Simulation summary

We ran r2SCAN meta-GGA on melt-quenched amorphous B₁₀Co₃₁Fe₅₀W₉ (remark: a learned potential made the glass; some cells are partly ordered) and found that its cv (harmonic, 500 K) is 0.373 kJ/(kg K) and its cv (harmonic, 600 K) is 0.378 kJ/(kg K).
When amorphous Si95H5 at 2.312 g/cm³ is calculated with r²SCAN+rVV10 (remark: a learned potential made the glass), the cv (harmonic, 100 K) is 0.299 kJ/(kg K), the cv (harmonic, 150 K) is 0.465 kJ/(kg K), the cv (harmonic, 200 K) is 0.589 kJ/(kg K), the cv (harmonic, 250 K) is 0.676 kJ/(kg K), the cv (harmonic, 300 K) is 0.735 kJ/(kg K) and the cv (harmonic, 400 K) is 0.806 kJ/(kg K).